Simulation summary

Formula & Symmetry & System & Theory & Remark & Result \\
\hline
Sc$_{8}$C$_{3}$N & R$\bar{3}$m & - & DFT-r2SCAN & - & mean atomic volume 17.2 Å³ per atom \\
AuCoO$_{2}$ & P6$_{3}$/mmc & - & TPSSh & - & calculated E$_{g}$^dir 1.934 eV \\
ordered CoPdAs$_{0.5}$P$_{0.5}$ & P4mm & - & DFT-r2SCAN & - & absorption cross section per particle volume (C$_{abs}$/V) for a small sphere immersed in water, 400 to 700 nm 14 μm²/μm³; absorption cross section per particle volume (C$_{abs}$/V) for a small sphere immersed in water, 700 to 1350 nm 5.2 μm²/μm³ \\
(100)-oriented CaRhSi surface & P4/nmm & 14.3 Å film & TM & - & work function φ 3.46 eV \\
Na$_{3}$Hg$_{2}$IrO$_{6}$ & C2/m & - & DFT-r2SCAN & - & DOS at E$_{F}$ 0.044 per eV per atom \\
Sr5PtAu & P21/m & - & DFT-r2SCAN & - & formation energy per atom -0.53 eV per atom \\
Mg$_{2}$ScSbO$_{6}$ & R3 & neutral Sb-on-Mg antisite defect (site 2 of 2), 40-atom cell, from the pure elements & SevenNet-0 (machine-learned potential) & - & defect formation enthalpy ΔH$_{f}$ 5.73 eV \\
YPdAu$_{4}$ & R3m & - & DFT-r2SCAN & - & formation energy per atom -0.56 eV per atom \\
Ca$_{0.5}$Pb$_{0.5}$Zr$_{0.75}$Sn$_{0.25}$O$_{3}$/SrSnO$_{3}$ heterojunction grown on BaSnO$_{3}$(001) & - & - & a dielectric-dependent hybrid+SOC & - & valence band lineup (Ca$_{0.5}$Pb$_{0.5}$Zr$_{0.75}$Sn$_{0.25}$O$_{3}$ measured from SrSnO$_{3}$) 1.39 eV; calculated band gap of Ca$_{0.5}$Pb$_{0.5}$Zr$_{0.75}$Sn$_{0.25}$O$_{3}$ 4.45 eV; calculated band gap of SrSnO$_{3}$ 3.93 eV \\
Ca$_{3}$BiSb & Pmmn & - & r2SCAN shifted to the HSE06 gap+SOC & - & calculated absorption threshold measured from the band-gap energy 0.62 eV; optical absorption edge at 10 μm⁻¹ (direct transitions only) 1.73 eV; α at 589 nm (direct transitions only) 20 per μm; limiting efficiency of a 0.5-micrometre-thick solar cell based on the direct absorption spectrum 16.5 % \\
SrPtF6 & P-31c & - & DFT-r2SCAN & - & per-atom electron population of the occupied Pt(5d) states 7.3; centroid of the occupied Pt 5d PDOS (E$_{VBM}$ = 0) -3.12 eV; per-atom electron population of the occupied F(2p) states 5.6; centroid of the occupied F 2p PDOS (E$_{VBM}$ = 0) -3.36 eV \\
ZnTa2O6 & Pbcn & Li on Zn's site, in the growth that favours it most & r2SCAN with HSE06 band edges & further charges may be stable & ΔE$_{f}$(q = -1) with the Fermi energy at the VBM 2.64 eV \\